compound	space group	system	functional	remark	result
CdZnTe₂	P3m1, #156	-	HSE06@PBE	-	calculated lowest direct bandgap 1.448 eV
C11H13ClN2O2	P21	-	r²SCAN+rVV10	-	N 2p electron count per atom (filled states) 3.7; occupied N 2p band center relative to the valence band maximum -7.38 eV; Cl 3p electron count per atom (filled states) 5.7; occupied Cl 3p band center relative to the valence band maximum -1.88 eV
Zr₄InGe₇	I4̄m2, #119	-	r2SCAN	-	absorption cross section per particle volume (C_abs/V) for a small sphere immersed in water, 400 to 700 nm 9.9 μm²/μm³; absorption cross section per particle volume (C_abs/V) for a small sphere immersed in water, 700 to 1350 nm 3.4 μm²/μm³
LiNb₃O₈	Cm, #8	-	r2SCAN	-	NLO coefficient d_powder 3.33 pm/V; largest nonlinear optical coefficient d with fundamental and second harmonic polarised in the same direction 4.94 pm/V; Miller's rule coefficient Δ 0.076 pm/V
Sc₄C₂BiS	P6̄m2, #187	-	r2SCAN	-	resistivity × MFP, worst axis 156 ×10⁻¹⁶ Ω m²
K₂ZnGeCl₆	R3, #146	biaxially strained by +1.5% in the (101̄0) plane	PBEsol	-	lowest zone-centre optic mode frequency (negative when imaginary) 33.02 cm^-1
Bi₂Se₃	C2/m, #12	nickel atom occupying a bismuth lattice site, 4i, frac. coords. 0.02 0 0.29, growth conditions minimizing the defect's E_form	r²SCAN+rVV10 with HSE06 band edges	-	defect formation energy at the valence band maximum (q = +1) 1.06 eV; defect formation energy at the valence band maximum (q = 0) 1.15 eV; defect formation energy at the valence band maximum (q = -1) 1.56 eV; defect formation energy at the valence band maximum (q = -2) 2.63 eV; defect formation energy at the valence band maximum (q = -3) 3.76 eV
amorphous IGZO (Zn:Ga:In = 63:20:17)	-	-	r2SCAN	a learned potential made the glass	ε_s 12.448